Calculated properties

| Compound | Space group | Functional | Result |
|---|---|---|---|
| Al₂GaN₃ | Cmc2₁ | r2SCAN+rVV10 | unit-cell volume (24 atoms) 256.3 Å³ |
| TlMo2S4 | P-3m1 | r²SCAN | unit-cell volume 141.5 Å³; number of formula units Z 1 |
| Al₃CoNi₃Pt | Amm2 | PBEsol | unit-cell volume 190.8 Å³; number of formula units Z 2 |
| ordered Ge₀.₇₅Si₀.₂₅ | R3m | r²SCAN | unit-cell volume (hexagonal axes, 12 atoms) 264.4 Å³; volume per atom 22.04 Å³ |
| Ga₂Se₄Sr | Cccm | rSCAN | unit-cell volume (Z = 4) 761.6 Å³ |
| B₆Ca₁₀Ge₁₆O₅₁ | Pba2 | PBE | unit-cell volume 1950 Å³; number of atoms in the cell 166 |
| SSb₂Se₂ | C2/m | r2SCAN+D3(BJ) | unit-cell volume (10 atoms) 261.1 Å³ |
| Ca₃In₄Mg | P4/mmm | r²SCAN | unit-cell volume (Z = 1) 214.4 Å³; volume per atom 26.79 Å³ |
| Al₁₀MgO₁₆ | R3m | r2SCAN+rVV10 | unit-cell volume (hexagonal axes) 748.4 Å³; number of atoms in the cell 81 |
| cubic perovskite LaMnO₃ | - | r²SCAN | unit-cell volume 59.25 Å³; number of atoms in the cell 5 |
| Mo₅Ni | P6̄m2 | PBE | unit-cell volume (Z = 1) 91.41 Å³ |
| Fe₃La₂Si₆Y | C2/m | PET-OMat-S (machine-learned potential) | unit-cell volume 423.5 Å³; number of atoms in the cell 24 |
| KLi2Cu3P2 | R-3m | PET-OMAD-S (machine-learned potential) | unit-cell volume (hexagonal axes, 24 atoms) 406.6 Å³ |
| Co₂Si₂Yb | Fmmm | MACE-MPA-0 (machine-learned potential) | unit-cell volume (Z = 4) 295.8 Å³; volume per atom 14.79 Å³ |
| CuMgO₄Zn₂ | I4̄2m | CHGNet 0.3.0 (machine-learned potential) | unit-cell volume (Z = 2) 196.6 Å³ |
| Al | - | PBE | unit-cell volume (4 atoms) 66.05 Å³ |
| cubic NV | - | r²SCAN | unit-cell volume (Z = 4) 69.21 Å³; volume per atom 8.651 Å³ |
| ordered CdS₀.₅Se₀.₅ | P3m1 | PBE+D3 | unit-cell volume (4 atoms) 108.4 Å³ |
| Ca₂Ge₃Ir₄Zr | P4̄m2 | r²SCAN | unit-cell volume (10 atoms) 187.6 Å³ |
| Cu2ZnSnS2Te2 | Fmm2 | PBEsol | unit-cell volume (32 atoms) 750.0 Å³ |
| In₃PS₃ | Pmn2₁ | LAK | unit-cell volume 391.4 Å³; number of atoms in the cell 14 |
| CaI₂ | P4₂/mnm | WC | unit-cell volume (Z = 2) 247.7 Å³ |
| MgBi2O6 | P-421m | SCAN | unit-cell volume (Z = 2) 235.1 Å³ |
| ordered Ga₀.₅In₀.₅N | P3m1 | PET-OMAD-S (machine-learned potential) | unit-cell volume 53.74 Å³; number of atoms in the cell 4 |